Computed values

Ni7Ti2O11 (C2/m)
functional: r²SCAN
remark: the magnetic order is undecided
net magnetic moment μ: 0.10 μB/atom

YNaB8 (Cmmm)
functional: r²SCAN
net magnetic moment μ: 0.00 μB/atom

NaAsS2 (P21/c)
functional: r2SCAN+rVV10
net magnetic moment μ: 0.00 μB/atom

Os2La2I (P63/mmc)
functional: r²SCAN
net magnetic moment μ: 0.00 μB/atom

(100)-oriented Ni2Fe3 surface (C2/m), 11.6 Å film
functional: GGA-PBEsol
net magnetic moment μ: 1.89 μB/atom

β-SnS (Cmcm)
functional: r2SCAN+rVV10
net magnetic moment μ: 0.00 μB/atom

WSe3Br6 (P-3)
functional: r2SCAN+rVV10
net magnetic moment μ: 0.00 μB/atom

BeRh2P2 (P42/nmc)
functional: r²SCAN
net magnetic moment μ: 0.00 μB/atom

Ga4Nb5 (P63/mcm)
functional: r²SCAN
net magnetic moment μ: 0.00 μB/atom

Pb3ScAl3O14P2 (P321)
functional: r2SCAN+rVV10
net magnetic moment μ: 0.00 μB/atom

GeIBr2 (C2/m)
functional: rev-vdW-DF2
net magnetic moment μ: 0.00 μB/atom

NbSe2Cl2 (P-1)
functional: vdW-DF-cx
net magnetic moment μ: 0.00 μB/atom

Ba3GeWO8 (R3m)
functional: r²SCAN
net magnetic moment μ: 0.00 μB/atom

RuFeSi2 (Fm-3m)
functional: r²SCAN
net magnetic moment μ: 0.00 μB/atom

Ag2MgSnS4 (P2/m)
functional: r2SCAN+rVV10
net magnetic moment μ: 0.00 μB/atom

AlSi2O5F (P1)
functional: r²SCAN
net magnetic moment μ: 0.00 μB/atom